Q: What does GGA-PBEsol give for Fe5CoRh2 (space group I4/mmm)?
A: The magnetic moment is 17.82 μB/formula unit.

Task: estimate the r²SCAN result for Sc$_3$C$_2$O (space group P$\bar{3}$m1, no. 164).
Answer: total magnetic moment per formula unit 0.00 μB

Q: What does r2SCAN+rVV10 give for LiTi$_3$Se$_6$ (space group P$\bar{3}$m1, no. 164)?
A: The net magnetic moment is 0.88 μB/formula unit.

Q: What does HISS give for V$_2$Pd$_5$ (space group C2/c, no. 15) (remark: another spin order may be lower)?
A: The net magnetic moment per formula unit is 5.76 μB.